Calculated properties

HSE06 predicts that MgCdHgS3 (space group C2221) has a calculated direct gap E$_{g}$,dir of 2.115 eV. Stillinger-Weber (force field) gives Zn6SSe4Te (space group P3m1) a lowest zone-centre optic mode frequency (negative when imaginary) of 36.40 cm-1. r²SCAN gives titanite-type CaGe2O5 (space group C2/c) (at 16 GPa) a lowest photon energy hν with α ≥ 10 μm⁻¹ of 5.701 eV, a reflectance at 589 nm of 9.595 %, a n at 589 nm of 1.897, an extinction coefficient at 589 nm of 0.000, a n at 193 nm of 2.225 and an extinction coefficient at 193 nm of 0.271. LDA predicts that NaRb$_{2}$P (space group P6$_{3}$/mmc, #194) has a volume of 31 Å3/atom. r²SCAN predicts that PtNdSi (space group I4$_{1}$md, #109) has a d$_{NN}$(Pt–Si) of 2.41 Å and a d$_{NN}$(Nd–Pt) of 3.14 Å. r2SCAN with HSE06 band edges predicts that the point defect Mg$_{\mathrm{In}}$ in wolframite indium orthotantalate (space group P2/c, #13) (at the allowed chemical potentials that minimize its formation energy) has a defect formation energy ΔH$_{D}$,q (q = +1, E$_{F}$ = E$_{V}$) of 1.76 eV, a defect formation energy ΔH$_{D}$,q (q = 0, E$_{F}$ = E$_{V}$) of 1.66 eV and a defect formation energy ΔH$_{D}$,q (q = -1, E$_{F}$ = E$_{V}$) of 2.69 eV. r²SCAN predicts that AlNaAsH (space group P6$_{3}$mc, #186) has an ab-plane hole mass of 0.55 m_0 and a hole effective mass along the c axis of 3.9 m_0. r2SCAN+rVV10, for the best-conducting or the mean polarisation predicts that Ti$_{3}$TeS$_{5}$ (space group P3m1, #156) (remark: above a zero of ε1 at 0.41 eV that is too damped to count) has a lowest plasmon energy for the most conductive or the average polarisation of 7.46 eV. r2SCAN+rVV10 gives MnHg$_{4}$Se$_{5}$ (space group I$\bar{4}$, #82) an enthalpy of formation of -0.4 eV atom⁻¹. r²SCAN predicts that Zn$_{4}$Sr$_{3}$Ge$_{4}$(010) (space group Immm, #71) has a workfunction of 3.7 eV. r²SCAN gives RuNiP (space group F$\bar{4}$3m, #216) a calculated band gap of 0.0 eV. r²SCAN predicts that LiBrF4 (space group C2/c) has an effective mass of electrons of 2.10 m_0.